First-principles data

CsCl-type PrCd, (111) slab, terminated by a half-occupied layer of Cd, with Pr beneath by r2SCAN → outward relaxation of surface Cd atoms relative to the slab center -0.34 Å
CaGa4O7 [C2/c, monoclinic] by HSE06 → calculated energy band gap 4.48 eV